## Fe6AlSi in P4/mmm, (001) surface
r2SCAN results
surface energy σ: 2.33 J m⁻²

## rubidium cadmium bromide (Rb4CdBr6) in R-3c, no. 167
r2SCAN and r2SCAN+rVV10 results
highest LO frequency of the IR-active modes: 151 cm⁻¹

## PbHg3Se2Te2 in Cm
PET-OMat-S (machine-learned potential) results
lowest Γ-point phonon frequency excluding acoustic modes (imaginary reported as negative): 14.79 cm⁻¹

## iron oxyfluoride in Pnma, no. 62
r2SCAN+U results
maximum on-site magnetic moment: 3.86 Bohr magnetons
magnetization: 0.00 T
energy advantage of parallel spin alignment over the best alternative arrangement: -216 meV per magnetic atom
experiment: FeOF (P42/mnm): ordered moment 4.8 μB (for Fe, 4.2 K)

## ZnCr2Se4 in Fd-3m
r2SCAN results
mean Zn on-site force constant: 90 N/m
mean Cr on-site force constant: 175 N/m
mean Se on-site force constant: 139 N/m

## CaZnSiTe4 in I-4, no. 82
BLYP+U results
remark: doubtful: it includes the strain energy of another functional's geometry
mixing enthalpy with respect to I-42m Ca2SiTe4 and I-42m Zn2SiTe4: 10.51 meV atom⁻¹

## Sc4SnC2Sb in P-6m2, no. 187
r2SCAN results
unscreened Drude ħω_p: 4.54 eV
minimum unscreened plasma energy over polarizations: 0.81 eV
lowest plasmon energy: 14.33 eV
−ε_1/ε_2 at 633 nm: 0.01
opaque-surface solar absorptance α_sol: 46 %

## strontium aluminum phosphide (Sr3Al2P4) in C2/c, no. 15, native phosphorus interstitial (P(i))
HSE06 results
trap level E_t − E_v (1+/0): 0.57 eV
trap depth E_c − E_t (1+/0): 1.41 eV
trap level E_t − E_v (0/1-): 0.86 eV
trap depth E_c − E_t (0/1-): 1.11 eV

## NiZn3 in I4/mmm
HISS results
density of states within about 0.2 eV of the Fermi energy: 0.185 states/eV per atom
mean magnitude of the group velocity on the Fermi surface: 11.38 10⁵ m/s

## Ti-Pt-In compound Ti2Pt2In in P4/mbm, no. 127
PET-OMat-S (machine-learned potential) results
lowest Γ-point phonon frequency excluding acoustic modes (imaginary reported as negative): 61.73 cm⁻¹

## PbC12N4H10Cl2 in P-1, no. 2, mobile electrons
r2SCAN+SOC results
Seebeck coefficient S at T = 600 K and doping concentration 1e+18 cm⁻³: -697 μV/K
Seebeck coefficient S at T = 600 K and doping concentration 1e+19 cm⁻³: -498 μV/K
Seebeck coefficient S at T = 600 K and doping concentration 1e+20 cm⁻³: -300 μV/K
Seebeck coefficient S at T = 600 K and doping concentration 1e+21 cm⁻³: -99 μV/K

## Ti2VS4 in C2/m
r2SCAN results
ω_p: 1.87 eV
v_F,rms: 2.76 ×10⁵ m/s
product of electrical resistivity ρ and carrier mean free path λ: 41.5 ×10⁻¹⁶ Ω m²
ħω_p,min: 1.18 eV
ω_p,max: 2.47 eV
ρλ product along the best axis: 25.6 ×10⁻¹⁶ Ω m²

## β-LaYbS3
r2SCAN results
volume dependence of the magnetic moment, ∂ln m/∂ln V: -0.41
bulk modulus B: 72.4 GPa

## amorphous In81Ga19 oxide
r2SCAN+rVV10 results
remark: a learned potential made the glass
constant-volume specific heat (harmonic approximation, 100 K): 0.170 J/(g K)
constant-volume specific heat (harmonic approximation, 150 K): 0.246 J/(g K)
constant-volume specific heat (harmonic approximation, 200 K): 0.305 J/(g K)
constant-volume specific heat (harmonic approximation, 250 K): 0.347 J/(g K)
constant-volume specific heat (harmonic approximation, 300 K): 0.377 J/(g K)
constant-volume specific heat (harmonic approximation, 400 K): 0.415 J/(g K)

## Y6SnSb2Te3 in C2/m
r2SCAN+rVV10 results
Y 4d partial density of states at the Fermi level per eV per Y atom: 0.52
Sn 5s partial density of states at the Fermi level per eV per Sn atom: 0.003
Sn 5p partial density of states at the Fermi level per eV per Sn atom: 0.11
Sb 5s partial density of states at the Fermi level per eV per Sb atom: 0.003
Sb 5p partial density of states at the Fermi level per eV per Sb atom: 0.076
Te 5s partial density of states at the Fermi level per eV per Te atom: 0.003

## Fe-Rh-Pd compound Fe2Rh3Pd in P4/mmm, no. 123
r2SCAN results
zz component of the Fe electric-field-gradient tensor in its principal axis system: 0.91 ×10²¹ V/m²
asymmetry parameter η of the Fe EFG tensor: 0.00
zz component of the Pd electric-field-gradient tensor in its principal axis system: -1.38 ×10²¹ V/m²
asymmetry parameter η of the Pd EFG tensor: 0.00
Pd quadrupolar coupling constant C_Q (absolute value): 22.1 MHz
highest nuclear quadrupole resonance frequency of palladium: 6.62 MHz